At the TM level, In₃Al₂N₂P₃ (R3m) shows a unit cell volume (hexagonal axes, 30 atoms) of 572.9 Å³. According to WC, NaAu3ZrSe4 (P-43m) has a conventional cell volume (Z = 1) of 242.1 Å³.